Simulation summary

According to r2SCAN+rVV10, amorphous Si-Zr-O-N (cation ratio Si:Zr = 95:5, N/(N+O) = 0.95) (remark: a learned potential made the glass) has a vibrational contribution to the entropy at 300 K of 1.24 k_B per atom and an E<sub>ZPE</sub> of 110 meV atom⁻¹.

At the r2SCAN+rVV10 level, amorphous Ge–Te–S (47 at.% Ge, 24 at.% Te and 29 at.% S) (remark: a learned potential made the glass) shows a vibrational contribution to the entropy at 300 K of 4.64 k_B per atom and an E<sub>ZPE</sub> of 29.5 meV atom⁻¹.

At the r2SCAN+rVV10 level, amorphous Ge–Te–Se (35 at.% Ge, 27 at.% Te and 38 at.% Se) (remark: a learned potential made the glass) shows a vibrational contribution to the entropy at 300 K of 5.14 k_B per atom and an E<sub>ZPE</sub> of 25.0 meV atom⁻¹.

At the r2SCAN+rVV10 level, amorphous Si70B15Y15 oxide (remark: a learned potential made the glass) shows a vibrational contribution to the entropy at 300 K of 1.82 k_B per atom and an E<sub>ZPE</sub> of 102 meV atom⁻¹.

At the r2SCAN+rVV10 level, amorphous Ge48As13Te39 (remark: a learned potential made the glass) shows a vibrational contribution to the entropy at 300 K of 5.15 k_B per atom and an E<sub>ZPE</sub> of 23.6 meV atom⁻¹.

According to r2SCAN+rVV10, amorphous Zn61Sn39 oxide (remark: a learned potential made the glass) has a vibrational contribution to the entropy at 300 K of 2.62 k_B per atom and an E<sub>ZPE</sub> of 62.6 meV atom⁻¹.

At the r2SCAN+rVV10 level, amorphous Hf-Mg-O-N (cation ratio Hf:Mg = 84:16, N/(N+O) = 0.21) (remark: a learned potential made the glass) shows a vibrational contribution to the entropy at 300 K of 2.43 k_B per atom and an E<sub>ZPE</sub> of 67.8 meV atom⁻¹.

According to r2SCAN+rVV10, amorphous Al<sub>0.53</sub>Hf<sub>0.36</sub>Si<sub>0.11</sub>O<sub>x</sub> (remark: a learned potential made the glass) has a vibrational contribution to the entropy at 300 K of 1.94 k_B per atom and an E<sub>ZPE</sub> of 83.4 meV atom⁻¹.

At the r2SCAN+rVV10 level, amorphous Hf<sub>0.61</sub>La<sub>0.31</sub>Zr<sub>0.08</sub>O<sub>x</sub> (remark: a learned potential made the glass) shows a vibrational contribution to the entropy at 300 K of 2.67 k_B per atom and an E<sub>ZPE</sub> of 62.0 meV atom⁻¹.

At the r2SCAN+rVV10 level, amorphous SnO<sub>2</sub>/ZnO-doped In<sub>2</sub>O<sub>3</sub> (16.5 mol% SnO<sub>2</sub> and 3.1 mol% ZnO) (remark: a learned potential made the glass) shows a vibrational contribution to the entropy at 300 K of 2.68 k_B per atom and an E<sub>ZPE</sub> of 60.5 meV atom⁻¹.

At the r2SCAN+rVV10 level, amorphous Hf-Si-Y-O-N (cation ratio Hf:Si:Y = 59:23:18, N/(N+O) = 0.24) (remark: a learned potential made the glass) shows a vibrational contribution to the entropy at 300 K of 2.30 k_B per atom and an E<sub>ZPE</sub> of 74.9 meV atom⁻¹.

According to r2SCAN+rVV10, amorphous SiBCH (atomic ratio Si:B:C:H = 5:53:26:16, 2.004 g/cc) (remark: a learned potential made the glass) has a vibrational contribution to the entropy at 300 K of 0.904 k_B per atom and an E<sub>ZPE</sub> of 148 meV atom⁻¹.

At the r2SCAN+rVV10 level, amorphous Hf32Te68 oxide (remark: a learned potential made the glass) shows a vibrational contribution to the entropy at 300 K of 2.77 k_B per atom and an E<sub>ZPE</sub> of 63.6 meV atom⁻¹.

At the r2SCAN+rVV10 level, amorphous Ge48Se32Te20 (remark: a learned potential made the glass) shows a vibrational contribution to the entropy at 300 K of 5.08 k_B per atom and an E<sub>ZPE</sub> of 24.3 meV atom⁻¹.

At the r2SCAN+rVV10 level, amorphous Sn31In30Ga22W17 oxide (remark: a learned potential made the glass) shows a vibrational contribution to the entropy at 300 K of 2.49 k_B per atom and an E<sub>ZPE</sub> of 68.8 meV atom⁻¹.

At the r²SCAN level, amorphous Zr–W (73 at.% Zr and 27 at.% W) (remark: a learned potential made the glass) shows a vibrational contribution to the entropy at 300 K of 4.79 k_B per atom and an E<sub>ZPE</sub> of 24.1 meV atom⁻¹.